Computed values

[HSE06 hybrid DFT] Ca₃La₂N₃ (space group I4/mmm, tetragonal): unit cell volume = 359.4 Å³, number of atoms in the cell = 16
[PET-OMat-S+D3(BJ) (machine-learned potential)] 1T-ZrS₂ (space group P3̄m1, trigonal): cell volume = 65.47 Å³, number of atoms in the cell = 3
[optB86b-vdW] ilmenite FeTiO₃ (space group R3̄, rhombohedral): cell volume V (hexagonal axes) = 308.1 Å³, number of formula units Z = 6, volume per atom = 10.27 Å³
[GGA-PBEsol] antifluorite Mg₂Si: unit cell volume (Z = 4) = 253.1 Å³, volume per atom = 21.10 Å³
[GGA-PBE] PdNiBi₂ (space group P3̄m1, trigonal): unit cell volume = 86.06 Å³, number of atoms in the cell = 4, volume per atom = 21.51 Å³
[r2SCAN meta-GGA] TaTi3 (space group I4/mmm): volume of the conventional unit cell = 140.3 Å³, number of atoms in the cell = 8
[r2SCAN+D3(BJ)] La₂GeBr₂ (space group R3̄m, rhombohedral): volume of the unit cell (hexagonal axes, 15 atoms) = 501.8 Å³
[PET-OMAD-S (machine-learned potential)] half-Heusler LiAlGe: volume of the unit cell (12 atoms) = 211.3 Å³
[PET-OMAD-S (machine-learned potential)] rock-salt SnSe (space group Fm-3m): volume of the unit cell (Z = 4) = 210.2 Å³
[r2SCAN meta-GGA] Mg₂Cd₂TeS₃ (space group Cm, monoclinic): unit cell volume = 422.1 Å³, number of formula units Z = 2
[r2SCAN meta-GGA] Mg2Cr5S7 (space group Cm): unit cell volume = 474.6 Å³, number of formula units Z = 2, volume per atom = 16.95 Å³
[HSE06 hybrid DFT] BiTaO₄ (space group Cm, monoclinic): unit-cell volume = 183.7 Å³, number of atoms in the cell = 12
[PET-OMAD-S (machine-learned potential)] InAl₂P₃ (space group P3m1, trigonal): cell volume V (Z = 1) = 132.1 Å³
[r2SCAN meta-GGA] Sn₇Ge₃ (space group P2₁, monoclinic): conventional cell volume = 625.4 Å³, number of atoms in the cell = 20
[r2SCAN meta-GGA] Na2Eu2Ti3O10 (space group I4/mmm): conventional cell volume = 412.1 Å³, number of formula units Z = 2, volume per atom = 12.12 Å³
[PET-OMat-S (machine-learned potential)] CoRhZnB (space group P21): unit-cell volume = 90.21 Å³, number of atoms in the cell = 8
[GGA-PBEsol] HfTiTe₃ (space group P2₁/m, monoclinic): unit cell volume (10 atoms) = 250.7 Å³
[r2SCAN meta-GGA] SnSi3 (space group C2): unit cell volume = 3848 Å³, number of formula units Z = 40
[r2SCAN meta-GGA] PtIr₃Ge₂Si₂ (space group Amm2, orthorhombic): cell volume (16 atoms) = 231.4 Å³, volume per atom = 14.46 Å³
[r2SCAN+D4] HfSbTe (space group Immm): cell volume V = 301.9 Å³, number of atoms in the cell = 12, volume per atom = 25.16 Å³
[r2SCAN meta-GGA] LiCa₂Ir (space group Fm3̄m, cubic): volume of the conventional unit cell (16 atoms) = 348.6 Å³
[GGA-PBE] Fe9Pt2Ni (space group P4/mmm): unit-cell volume (Z = 1) = 151.3 Å³, volume per atom = 12.61 Å³
[GGA-PBEsol] orthorhombic Cu2GeSe3 (space group Imm2): cell volume (Z = 2) = 254.6 Å³
[GGA-PBE] HfNbN₂ (space group P6̄m2, hexagonal): unit cell volume (4 atoms) = 52.49 Å³
[DFT-LDA] Sb₂SSe₂ (space group R3̄m, rhombohedral): cell volume V (hexagonal axes) = 377.8 Å³, number of atoms in the cell = 15, volume per atom = 25.19 Å³
[r2SCAN+U] MnNbO₃ (space group P1̄, triclinic): cell volume V (10 atoms) = 117.8 Å³
[SCAN] TaZrC2 (space group P-6): volume of the unit cell = 161.0 Å³, number of atoms in the cell = 12
[r2SCAN meta-GGA] Lu₃Cu₄Si₄ (space group Immm, orthorhombic): volume of the conventional unit cell (Z = 2) = 348.0 Å³
[r2SCAN+D3(BJ)] AlBiO₃ (space group C2/m, monoclinic): unit cell volume = 239.6 Å³, number of formula units Z = 4
[BEEF-vdW] AuAgSn4 (space group I-4m2): cell volume (Z = 2) = 312.8 Å³
[HSE06 hybrid DFT] Ag₄MoWO₈ (space group F4̄3m, cubic): unit-cell volume = 833.5 Å³, number of formula units Z = 4, volume per atom = 14.88 Å³
[DFT-LDA] WAgPtNi (space group I-4m2): conventional cell volume (Z = 2) = 110.9 Å³